crystal & functional & result \\
\hline
C dopant in GaN & VASP (PBE+U) & level above the valence edge 0.8810 eV; barrier to hole capture 0.205 eV; DLTS peak temperature 402 K \\
Na–O in Al18Ga18N36 & HSE06 with charge correction, and PBE+U band edges corrected to HSE06 & level above the valence edge 1.446 eV \\
700 nm Ga21In15N36 layer (doping level 1E17/cm³) containing Hg impurities & VASP (PBE) & level above the valence edge 0.2742 eV; log10 of the SRH lifetime -5.30 s; solar efficiency 19.5 % \\
Ba impurity in a 8 nm Ga18In18N36 layer & VASP (HSE06 on PBE+U geometries) & level above the valence edge 1.116 eV; barrier to electron capture 0.000740 eV; log10 of the SRH lifetime -9.87 s; log10 of the internal quantum efficiency at 10 A/cm² -1.96 % \\